Simulation summary

Task: estimate the r2SCAN result for MgCu2SiSe2S2 (space group Fmm2, #42).
Answer: static dielectric constant 8.8

Task: estimate the PBEsol result for HfBa6O8 (space group Fm-3m, #225) (pressurized to 2 GPa).
Answer: static dielectric constant 23.9

Q: What does r2SCAN give for potassium pentazolate (space group Pnma, #62)?
A: The static dielectric constant is 4.2.

When ZnTiO3 (ilmenite, R-3) is measured, the static permittivity is 19 (ceramic, microwave, 10 GHz).
Task: estimate the r2SCAN result for ZnTiO3 (space group Cmc21).
Answer: static dielectric constant 122.0

Q: What does r2SCAN give for NbLu2LiO6 (space group R3, #146)?
A: The static dielectric constant is 16.0.

Q: What does r2SCAN give for sodium monophosphide (space group P212121, #19)?
A: The static dielectric constant is 12.8.

Task: estimate the r2SCAN result for La2GaAlO6 (space group C2/m).
Answer: static dielectric constant 26.9

Q: What does PBEsol give for FrLuS2 (space group P63/mmc)?
A: The static dielectric constant is 13.3.

Q: What does r2SCAN give for Mo2SmTlO8 (space group P4/nnc, #126)?
A: The static dielectric constant is 14.4.

Q: What does r2SCAN give for barium zinc oxide (space group Cmcm, #63) (under biaxial strain of +2% in the (010) plane)?
A: The static dielectric constant is 18.8.

Task: estimate the r2SCAN result for BaZnBO3F (space group P-6, #174).
Answer: static dielectric constant 9.8

Q: What does r2SCAN give for SrHfF6 (space group Fm-3m) (on the lattice of CaHfF6)?
A: The static dielectric constant is 6.7.

Task: estimate the r2SCANh result for PbSc2O4 (space group Pnma).
Answer: static dielectric constant 59.4

Q: What does r2SCAN give for ZrCu4S4 (space group I-42m, #121) (under biaxial strain of +1.6% in the (110) plane)?
A: The static dielectric constant is 9.7.

Task: estimate the PBEsol result for LiF2H (space group R-3m, #166) (+4.5% equibiaxial strain in (11-20), other strain components zero) (remark: doubtful).
Answer: static dielectric constant 12.9

Task: estimate the PBEsol result for Mg2AsN3 (space group Cmc21, #36).
Answer: static dielectric constant 9.1

In the lab, unstrained Nb2O5 (amorphous) shows a static permittivity of 40.
Q: What does PBEsol give for niobia (space group C2/m, #12) (uniaxially strained by +3% along [001])?
A: The static dielectric constant is 28.6.

Q: What does PBEsol give for NaBa2CsCl6 (space group R3)?
A: The static dielectric constant is 6.6.

Task: estimate the r2SCAN result for Ca2MgMoO6 (space group P21/c).
Answer: static dielectric constant 22.0

Task: estimate the r2SCAN result for LiSr2CN2I3 (space group Fd-3m, #227).
Answer: static dielectric constant 11.0

Q: What does r2SCAN give for WTa2Mg4O12 (space group R-3, #148)?
A: The static dielectric constant is 28.4.

Q: What does r2SCAN give for BeMgSe2 (space group Cm, #8)?
A: The static dielectric constant is 7.7.